DFT results

Calculations on Na2ZnFe(PO4)2 [P21/c] with r²SCAN+U yield a hull distance of 13 meV per atom and a density ρ of 3.87 g/cm3.

With r²SCAN+rVV10, we obtain for Na3RuCl7 [Cm] a hull distance of 81 meV per atom, a cohesive energy (E_coh) of 3.21 eV atom⁻¹ and a density ρ of 2.34 g/cm3.

With r²SCAN+rVV10, we obtain for Cs4N2Br3 [C2/c] a hull distance of 70 meV per atom, a cohesive energy (E_coh) of 3.31 eV atom⁻¹ and a density ρ of 3.63 g/cm3.

With r²SCAN+U, we obtain for Cr3TeO8 [P6_3mc] a hull distance of 111 meV per atom, a density ρ of 5.05 g/cm3 and a formation energy E_f calculated with spin–orbit coupling (SOC) of -1.832 eV atom⁻¹.

Calculations on ZnIn2TiO6 [R3] with r2SCAN yield a hull distance of 49 meV per atom, a cohesive energy (E_coh) of 5.01 eV atom⁻¹ and a density ρ of 6.30 g/cm3.

Calculations on HgCdZnF6 [P-31c] with r2SCAN yield a hull distance of 53 meV per atom, a cohesive energy (E_coh) of 3.10 eV atom⁻¹, a density ρ of 6.51 g/cm3 and a formation energy E_f calculated with spin–orbit coupling (SOC) of -2.172 eV atom⁻¹.

Calculations on Zn2MnWN4 [I-42m] with r2SCAN yield a hull distance of 13 meV per atom, a cohesive energy (E_coh) of 4.63 eV atom⁻¹, a density ρ of 7.14 g/cm3 and a formation energy E_f calculated with spin–orbit coupling (SOC) of -0.464 eV atom⁻¹.

Calculations on C17H10FN3O2 [P-1] with r²SCAN+rVV10 yield a hull distance of 315 meV per atom, a cohesive energy (E_coh) of 5.42 eV atom⁻¹ and a density ρ of 1.62 g/cm3.

Calculations on CsSnIF2 [Pm] with r²SCAN+rVV10 yield a hull distance of 85 meV per atom, a cohesive energy (E_coh) of 3.61 eV atom⁻¹, a density ρ of 4.33 g/cm3 and a formation energy E_f calculated with spin–orbit coupling (SOC) of -2.105 eV atom⁻¹.

With r²SCAN+rVV10, we obtain for Tl5BiS4 [C2/m] a hull distance of 22 meV per atom, a cohesive energy (E_coh) of 3.10 eV atom⁻¹, a density ρ of 7.93 g/cm3 and a formation energy E_f calculated with spin–orbit coupling (SOC) of -0.346 eV atom⁻¹.

With r²SCAN+rVV10, we obtain for KGdSiTe4 [P2_1] a hull distance of 10 meV per atom, a cohesive energy (E_coh) of 3.83 eV atom⁻¹, a density ρ of 5.07 g/cm3 and a formation energy E_f calculated with spin–orbit coupling (SOC) of -0.956 eV atom⁻¹.

With r²SCAN+rVV10, we obtain for MgHg2S3 [Cmc2_1] a hull distance of 53 meV per atom, a cohesive energy (E_coh) of 2.76 eV atom⁻¹, a density ρ of 5.90 g/cm3 and a formation energy E_f calculated with spin–orbit coupling (SOC) of -0.682 eV atom⁻¹.

Calculations on Lu(OH)Se [P2_1/m] with r2SCAN yield a hull distance of 0.0 meV per atom, a cohesive energy (E_coh) of 5.13 eV atom⁻¹ and a density ρ of 7.10 g/cm3.

Calculations on KTlPaBr6 [P-31c] with r²SCAN+rVV10 yield a hull distance of 45 meV per atom, a cohesive energy (E_coh) of 3.71 eV atom⁻¹, a density ρ of 4.53 g/cm3 and a formation energy E_f calculated with spin–orbit coupling (SOC) of -1.570 eV atom⁻¹.

With r²SCAN+rVV10, we obtain for C9H4ClErN2O8 [P-1] (remark: 4f levels left out) a hull distance of 513 meV per atom and a density ρ of 2.82 g/cm3.

With r²SCAN+rVV10, we obtain for K3La2SmS6 [C2/m] (remark: 4f levels left out) a hull distance of 2 meV per atom and a density ρ of 3.65 g/cm3.

Calculations on Li4CdGe2S7 [Cc] with r2SCAN yield a hull distance of 0.0 meV per atom, a cohesive energy (E_coh) of 3.58 eV atom⁻¹ and a density ρ of 2.89 g/cm3. Experimentally, it has a density of 2.926 g/cm³ (monoclinic, X-ray density).

Calculations on Q-phase NaNbO3 with r2SCAN yield a hull distance of 0.0 meV per atom, a cohesive energy (E_coh) of 5.95 eV atom⁻¹ and a density ρ of 4.58 g/cm3. Measurements on NaNbO3 (perovskite type) find a density of 4.556 g/cm³ (X-ray cell volume).

With r2SCAN, we obtain for K3NaRe2O9 [P6_3/mmc] a hull distance of 0.0 meV per atom, a cohesive energy (E_coh) of 4.97 eV atom⁻¹, a density ρ of 4.89 g/cm3 and a formation energy E_f calculated with spin–orbit coupling (SOC) of -2.005 eV atom⁻¹.

Calculations on CsHI4 [P-1] with r²SCAN+rVV10 yield a hull distance of 37 meV per atom, a cohesive energy (E_coh) of 2.09 eV atom⁻¹, a density ρ of 4.18 g/cm3 and a formation energy E_f calculated with spin–orbit coupling (SOC) of -0.595 eV atom⁻¹.

Calculations on Ag2CmO4 [C2/c] with r2SCAN yield a hull distance of 0.0 meV per atom, a cohesive energy (E_coh) of 4.39 eV atom⁻¹, a density ρ of 9.49 g/cm3, a total magnetization of 6 μB per formula unit and a formation energy E_f calculated with spin–orbit coupling (SOC) of -1.405 eV atom⁻¹.

Calculations on TlNpSn2Cl8 [P-1] with r²SCAN+U yield a hull distance of 59 meV per atom and a density ρ of 4.08 g/cm3.

With r²SCAN+U, we obtain for Tl2MnGeF6 [Fm-3m] a hull distance of 139 meV per atom, a density ρ of 6.63 g/cm3 and a formation energy E_f calculated with spin–orbit coupling (SOC) of -2.225 eV atom⁻¹.

With r²SCAN+rVV10, we obtain for CsK2BS3 [Pmmn] a hull distance of 43 meV per atom, a cohesive energy (E_coh) of 3.80 eV atom⁻¹ and a density ρ of 2.47 g/cm3.

With r2SCAN, we obtain for Ca6SnO8 [Fm-3m] a hull distance of 14 meV per atom, a cohesive energy (E_coh) of 5.54 eV atom⁻¹, a density ρ of 3.75 g/cm3 and a formation energy E_f calculated with spin–orbit coupling (SOC) of -2.976 eV atom⁻¹.

Calculations on Gd3YFe4O12 [Pm] with r²SCAN+U yield a hull distance of 1 meV per atom and a density ρ of 7.06 g/cm3.

Calculations on RbTlSnSe3 [C2/m] with r²SCAN+rVV10 yield a hull distance of 46 meV per atom, a cohesive energy (E_coh) of 3.19 eV atom⁻¹, a density ρ of 5.27 g/cm3 and a formation energy E_f calculated with spin–orbit coupling (SOC) of -0.705 eV atom⁻¹.

With r2SCAN, we obtain for LiTlSiF6 [P312] a hull distance of 19 meV per atom, a cohesive energy (E_coh) of 4.62 eV atom⁻¹, a density ρ of 4.47 g/cm3 and a formation energy E_f calculated with spin–orbit coupling (SOC) of -3.085 eV atom⁻¹.

Calculations on Mg2MnTaO6 [P1] with r²SCAN+U yield a hull distance of 44 meV per atom, a density ρ of 5.95 g/cm3 and a formation energy E_f calculated with spin–orbit coupling (SOC) of -2.851 eV atom⁻¹.

With r2SCAN, we obtain for Cs2RbAlH6 [Fm-3m] a hull distance of 0.0 meV per atom, a cohesive energy (E_coh) of 2.30 eV atom⁻¹ and a density ρ of 3.51 g/cm3.

Calculations on In2HfI2Br4 [C2/m] with r²SCAN+rVV10 yield a hull distance of 13 meV per atom, a cohesive energy (E_coh) of 3.40 eV atom⁻¹, a density ρ of 5.33 g/cm3 and a formation energy E_f calculated with spin–orbit coupling (SOC) of -1.080 eV atom⁻¹.

Calculations on C18H12 [P21/c] with r²SCAN+rVV10 yield a hull distance of 199 meV per atom, a cohesive energy (E_coh) of 5.49 eV atom⁻¹ and a density ρ of 1.33 g/cm3.